Calculated properties

With DFT-PBEsol, we obtain for BiCdK in P4/nmm, No. 129 a volume of the conventional unit cell of 197.8 Å³, a number of formula units Z of 2 and a volume per atom of 32.96 Å³.
Calculations on Ca₄Li₃NaSn₄Tl₄ in P4̄3m, No. 215 with DFT-HSE06 yield a volume of the conventional unit cell of 420.2 Å³ and a number of atoms in the cell of 16.
Calculations on Eu₂Ge₂RhRu in Pmc2₁, No. 26 with PBE+U yield a volume of the conventional unit cell (12 atoms) of 246.0 Å³.
With r2SCAN+SOC, we obtain for AgC₂K in P4/mmm, No. 123 a volume of the conventional unit cell of 95.73 Å³, a number of atoms in the cell of 4 and a volume per atom of 23.93 Å³.
Calculations on YNbO4 in Cmmm with DFT (LDA) yield a volume of the conventional unit cell (Z = 2) of 153.9 Å³ and a volume per atom of 12.83 Å³.
Calculations on Cs₂F₁₂Mo₃Rb in R3̄m, No. 166 with r2SCAN+U yield a volume of the conventional unit cell (hexagonal axes, Z = 3) of 1023 Å³ and a volume per atom of 18.95 Å³.
With DFT-r2SCAN, we obtain for AlY₂Zn in Fm3̄m, No. 225 a volume of the conventional unit cell of 370.4 Å³, a number of formula units Z of 4 and a volume per atom of 23.15 Å³.
With r2SCANh, we obtain for In₇Mg₁₆N₃₂P₈Y in Cm, No. 8 a volume of the conventional unit cell (Z = 2) of 1522 Å³.
With DFT-PBE, we obtain for antifluorite Mg₂Sn in Fm3̄m, No. 225 a volume of the conventional unit cell of 315.9 Å³ and a number of formula units Z of 4.
With r2SCAN+U, we obtain for Bi₂FeGaO₆ in Pc, No. 7 a volume of the conventional unit cell (20 atoms) of 247.2 Å³.
Calculations on LiCaZrAu in F-43m with DFT-r2SCAN yield a volume of the conventional unit cell of 341.6 Å³, a number of formula units Z of 4 and a volume per atom of 21.35 Å³.
Calculations on IIn₃O₄ in P4/mmm, No. 123 with DFT (LDA) yield a volume of the conventional unit cell (Z = 1) of 129.5 Å³.
Calculations on CoGe₄PdPt₆ in Pm, No. 6 with DFT-PBEsol yield a volume of the conventional unit cell (12 atoms) of 176.9 Å³.
With DFT-r2SCAN, we obtain for NaCu2 in P6/mmm a volume of the conventional unit cell (3 atoms) of 54.33 Å³ and a volume per atom of 18.11 Å³.
Calculations on Ba₂GdO₆Zr in C2/m, No. 12 with DFT-r2SCAN yield a volume of the conventional unit cell (Z = 2) of 318.4 Å³.
Calculations on AlPd in R3̄m, No. 166 with EAM (force field) yield a volume of the conventional unit cell (hexagonal axes) of 96.52 Å³ and a number of atoms in the cell of 6.
Calculations on O₈Si₃Zr in C222, No. 21 with MACE-MPA-0 (machine-learned potential) yield a volume of the conventional unit cell (Z = 2) of 245.4 Å³.
Calculations on PNS in P32 with DFT-PBEsol yield a volume of the conventional unit cell (Z = 3) of 145.3 Å³.
Calculations on AsGa in P6₃/mmc, No. 194 with PET-OMat-S (machine-learned potential) yield a volume of the conventional unit cell of 78.73 Å³ and a number of formula units Z of 2.
With DFT-r2SCAN, we obtain for KSe₃Ta in P2₁, No. 4 a volume of the conventional unit cell of 284.9 Å³ and a number of atoms in the cell of 10.
With DFT-r2SCAN, we obtain for Mn₇O₁₂Pb in Im3̄, No. 204 a volume of the conventional unit cell of 408.0 Å³ and a number of formula units Z of 2.
With DFT-PBEsol, we obtain for BiTiO3 in P63/mmc a volume of the conventional unit cell (Z = 2) of 135.8 Å³.
Calculations on AlGaInP₃ in Cm, No. 8 with DFT-r2SCAN yield a volume of the conventional unit cell (Z = 2) of 263.9 Å³.
With MACE-MPA-0 (machine-learned potential), we obtain for Ag₂AlInSTe₃ in P1, No. 1 a volume of the conventional unit cell of 245.7 Å³ and a number of atoms in the cell of 8.
With r2SCAN+rVV10, we obtain for CdGaAsO in R3 a volume of the conventional unit cell (hexagonal axes, 72 atoms) of 1364 Å³.
Calculations on C₅H₇I₃N₂ in P1̄, No. 2 with r2SCAN+rVV10 yield a volume of the conventional unit cell (Z = 2) of 534.5 Å³ and a volume per atom of 15.72 Å³.
Calculations on B₃CoNi₂ in Cmcm, No. 63 with DFT-r2SCAN yield a volume of the conventional unit cell (24 atoms) of 187.1 Å³.
Calculations on As₃In₅O₃ in Pmm2, No. 25 with SOGGA yield a volume of the conventional unit cell (Z = 1) of 276.3 Å³.
With PET-OMat-S (machine-learned potential), we obtain for CoCrV₂ in P4/mmm, No. 123 a volume of the conventional unit cell (4 atoms) of 48.50 Å³.
With PET-OMat-S (machine-learned potential), we obtain for BiBr₆MgRb in P312, No. 149 a volume of the conventional unit cell of 354.0 Å³ and a number of atoms in the cell of 9.
Calculations on Al₄Nb₅TiW₂ in I4mm, No. 107 with DFT-r2SCAN yield a volume of the conventional unit cell (24 atoms) of 399.2 Å³.
With PET-OMat-S (machine-learned potential), we obtain for Mo₃Pt₈W in Immm, No. 71 a volume of the conventional unit cell (24 atoms) of 373.9 Å³.